First-principles data

HSE gives K on Sn's site next to K on Sn's site in alpha-SnO in P4/nmm a M_tot (q = -2) of 0 μ_B. HSE gives the nitrogen vacancy paired with boron-site silicon (VN–SiB) in boron nitride in No. 216 a M_tot (q = +2) of 0 μ_B, a M_tot (q = +1) of 1 μ_B, a M_tot (q = 0) of 2 μ_B, a M_tot (q = -1) of 1 μ_B and a M_tot (q = -2) of 0 μ_B. HSE gives carbon-site oxygen paired with carbon-site boron (OC–BC) in 4H-silicon carbide a M_tot (q = +1) of 0 μ_B, a M_tot (q = 0) of 1 μ_B and a M_tot (q = -1) of 0 μ_B. HSE gives the oxygen self-interstitial paired with gallium-site titanium (Oᵢ–Ti_{Ga}) in monoclinic gallium oxide a M_tot (q = +2) of 1 μ_B, a M_tot (q = +1) of 0 μ_B and a M_tot (q = -1) of 0 μ_B. HSE predicts that F on O's site next to N on O's site in Si2N2O in Cmc21 has a M_tot (q = +1) of 1 μ_B and a M_tot (q = 0) of 0 μ_B. HSE gives boron-site silicon paired with arsenic-site silicon (SiB–SiAs) in cubic boron arsenide in No. 216 a M_tot (q = 0) of 0 μ_B. HSE predicts that arsenic-site oxygen paired with arsenic-site nitrogen (OAs–NAs) in zincblende gallium arsenide has a M_tot (q = +1) of 0 μ_B. HSE gives aluminum-site zinc paired with oxygen-site nitrogen (ZnAl–NO) in α-alumina in No. 167 (remark: N_O–Zn_Al(+4) may not be converged) a M_tot (q = +4) of 0 μ_B. HSE predicts that the germanium vacancy paired with germanium-site hafnium (VGe–HfGe) in α-quartz germanium dioxide in No. 152 (remark: the host may rearrange around Hf_Ge–v_Ge(+2); a lower state of Hf_Ge–v_Ge(+2) may be missing) has a M_tot (q = +2) of 4 μ_B. HSE predicts that gallium-site indium paired with gallium-site beryllium (InGa–BeGa) in wurtzite gallium nitride has a M_tot (q = 0) of 1 μ_B and a M_tot (q = -1) of 0 μ_B. HSE predicts that zirconium-site lanthanum (LaZr) in ordered Hf₀.₅Zr₀.₅O₂ in No. 7 (chemically ordered alloy) (remark: the host may rearrange around La_Zr(+1)) has a M_tot (q = +1) of 2 μ_B. HSE predicts that oxygen-site nitrogen (NO) in zirconium silicate in No. 141 (remark: N_O(+5) can rearrange into a lower defect; N_O(+5) may not be converged; the host may rearrange around N_O(+5)) has a M_tot (q = +5) of 0 μ_B. HSE predicts that hydrogen at an interstitial site paired with indium-site beryllium (Hᵢ–Be_{In}) in zincblende indium phosphide in No. 216 has a M_tot (q = 0) of 0 μ_B. HSE gives La on Sr's site in tetragonal SrTiO3 in I4/mcm (remark: sensitive to the host's soft mode; the perfect host can distort, which the reference lacks) a M_tot (q = +1) of 0 μ_B. HSE predicts that hafnium-site yttrium paired with hafnium-site calcium (YHf–CaHf) in monoclinic hafnium oxide in No. 14 (remark: the host may rearrange around Ca_Hf–Y_Hf(0)) has a M_tot (q = 0) of 1 μ_B.